Simulation summary

1. amorphous B47N41H12 at 2.816 g/cm³: r2SCAN+rVV10 (remark: a learned potential made the glass; the glass is under strong stress) electronic dielectric constant εel 5.13, static dielectric constant 8.86
2. Ca2TiO4 (calcium titanium oxide) [Fddd, No. 70], (001) surface, outermost layer 2 O, subsurface Ca2Ti, from the bulk band edges: HSE surface electron affinity 2.32 eV